Calculated properties

Rb₂Ag₂US₄ (rubidium silver uranium sulfide) [C2/m] by r2SCAN+rVV10 shifted to the HSE06 gap → theoretical onset above band gap 0.32 eV, onset of direct absorption at 10 per μm 3.07 eV, direct absorption at 589 nm 0.00 per μm, efficiency of an ideal solar cell 0.5 μm thick by direct absorption 10.4 %